Simulation summary

crystal, symmetry, functional, remark, result
orthorhombic Co1 Sn6 Y2, Cmmm, r²SCAN, -, modulus of rigidity 45 GPa; Young's modulus 111 GPa
orthorhombic In1 S1 Sb1 Te2, Imm2, HSE06, doubtful: it includes the strain energy of another functional's geometry, formation energy -0.1 eV/atom